Computed values

## Cu4Zn2SiGeSe5S3 (P1)
LDA results
remark: doubtful: the gap is so narrow that the bands may be inverted
directional harmonic mean hole mass ⟨1/mh*⟩⁻¹: 0.215 m_0

## SrLa2SnO6 (P21/c)
LDA results
remark: doubtful
directional harmonic mean hole mass ⟨1/mh*⟩⁻¹: 1.733 m_0

## Mg4Pb3S6Se (R3m)
r²SCAN results
directional harmonic mean hole mass ⟨1/mh*⟩⁻¹: 2.048 m_0

## CaSiAs2 (I-42d)
GLLB-SC results
directional harmonic mean hole mass ⟨1/mh*⟩⁻¹: 0.332 m_0

## Mg2AsI (R3m)
r²SCAN results
remark: doubtful
directional harmonic mean hole mass ⟨1/mh*⟩⁻¹: 0.398 m_0

## Ga2Se2S (R3m)
r2SCAN+rVV10 results
remark: doubtful: the cells may differ in a second way, such as a distortion that only some of them made, so their differences needn't come from the stated change
directional harmonic mean hole mass ⟨1/mh*⟩⁻¹: 0.714 m_0
Hill shear modulus: 21.43 GPa
E_VRH: 54.64 GPa

## CsScTe2 (Ama2)
TPSS results
remark: doubtful
directional harmonic mean hole mass ⟨1/mh*⟩⁻¹: 1.745 m_0

## ordered SrAg2Te1.5S0.5 (Amm2)
BEEF-vdW results
remark: doubtful
directional harmonic mean hole mass ⟨1/mh*⟩⁻¹: 0.591 m_0

## Cs3CrO8 (I-42m)
PBEsol results
directional harmonic mean hole mass ⟨1/mh*⟩⁻¹: 6.803 m_0
largest atomic spin magnetic moment: 1.099 Bohr magnetons
MCA energy (positive for easy-axis anisotropy): 0.002 meV per atom
magnetocrystalline anisotropy constant K (K > 0 for an easy axis): 0.022 MJ/m³
μ_orb of the most magnetic element: -0.032 Bohr magnetons

## AlSiO3 (P-31m)
PBEsol results
directional harmonic mean hole mass ⟨1/mh*⟩⁻¹: 0.823 m_0
Hill shear modulus: 74.63 GPa
E_VRH: 191.5 GPa
elastic constant C11: 357.2 GPa
elastic constant C12: 103.7 GPa
elastic constant C13: 65.58 GPa

## MgBe3O4 (Cm)
PBEsol results
remark: doubtful
directional harmonic mean hole mass ⟨1/mh*⟩⁻¹: 1.642 m_0

## LiTiPdAl (F-43m)
vdW-DF-cx results
directional harmonic mean hole mass ⟨1/mh*⟩⁻¹: 1.150 m_0
Hill shear modulus: 75.05 GPa
E_VRH: 186.7 GPa
elastic constant C11: 176.9 GPa
elastic constant C12: 93.60 GPa

## thortveitite-type zinc pyrovanadate, +1.8% shear strain between [010] and [100]
GLLB-SC results
directional harmonic mean hole mass ⟨1/mh*⟩⁻¹: 2.159 m_0

## tungsten hexachloride (R-3)
mTASK results
remark: doubtful
directional harmonic mean hole mass ⟨1/mh*⟩⁻¹: 5.105 m_0

## B3P2N (P3m1)
r²SCAN results
directional harmonic mean hole mass ⟨1/mh*⟩⁻¹: 0.369 m_0

## Cd4HgS2Se3 (R3m)
TASK results
directional harmonic mean hole mass ⟨1/mh*⟩⁻¹: 0.329 m_0

## Al7P6Sb (Cm), at 1 GPa
PBEsol results
directional harmonic mean hole mass ⟨1/mh*⟩⁻¹: 0.342 m_0

## triclinic magnesium pyrovanadate, -1.5% biaxial strain in the (001) plane
PBEsol results
remark: doubtful
directional harmonic mean hole mass ⟨1/mh*⟩⁻¹: 2.459 m_0

## HfTeHI (R3m), +2.25% shear strain between [1-100] and [0001]
rVV10 results
directional harmonic mean hole mass ⟨1/mh*⟩⁻¹: 0.621 m_0
elastic strain energy: 0.386 meV per atom
shear stress σs: 0.247 GPa

## Ga3AlSbAs3 (Amm2)
mBJ results
directional harmonic mean hole mass ⟨1/mh*⟩⁻¹: 0.197 m_0

## C12H24N2S2 (P-1), at 4.5 GPa
r2SCAN+rVV10 results
remark: doubtful
directional harmonic mean hole mass ⟨1/mh*⟩⁻¹: 4.905 m_0

## GaAlSTeSe (P1)
MS1 results
directional harmonic mean hole mass ⟨1/mh*⟩⁻¹: 0.548 m_0

## CsB2NbO6 (R-3m)
PBEsol results
remark: doubtful
directional harmonic mean hole mass ⟨1/mh*⟩⁻¹: 1.869 m_0

## C10H4N2S2 (P-1)
LDA results
remark: doubtful
directional harmonic mean hole mass ⟨1/mh*⟩⁻¹: 2.186 m_0

## NaScTi2O6 (R3)
WC results
remark: doubtful
directional harmonic mean hole mass ⟨1/mh*⟩⁻¹: 2.470 m_0

## SrZn2Sb2O8 (P-3)
r²SCAN results
remark: doubtful
directional harmonic mean hole mass ⟨1/mh*⟩⁻¹: 5.317 m_0

## stannic oxide (P-3m1)
r2SCAN+D3(BJ) results
remark: doubtful
directional harmonic mean hole mass ⟨1/mh*⟩⁻¹: 2.803 m_0

## CsNaMnH6 (F-43m)
TASK results
remark: doubtful
directional harmonic mean hole mass ⟨1/mh*⟩⁻¹: 2.438 m_0

## SrPbCdO2Br2 (Cm)
r2SCAN+rVV10 results
remark: doubtful
directional harmonic mean hole mass ⟨1/mh*⟩⁻¹: 1.930 m_0

## BaAsO3 (Fm-3m)
SCAN results
remark: doubtful
directional harmonic mean hole mass ⟨1/mh*⟩⁻¹: 0.629 m_0

## ordered Mg0.25Cd0.75Te0.25Se0.75 (R3m)
LDA results
directional harmonic mean hole mass ⟨1/mh*⟩⁻¹: 0.210 m_0

## ordered In0.5Ga0.5Te0.25Se0.25S0.5 (Cm)
rVV10 results
remark: doubtful: the gap is so narrow that the bands may be inverted
directional harmonic mean hole mass ⟨1/mh*⟩⁻¹: 0.169 m_0